Computed values

We ran DFT (r2SCAN) on GaAlN2 (Cm) (-0.75% biaxial strain in the (100) plane) and found that its distance from aluminum to the furthest atom in its first coordination sphere is 1.906 Å and its relative change in the (100) interplanar spacing is 0.370 %.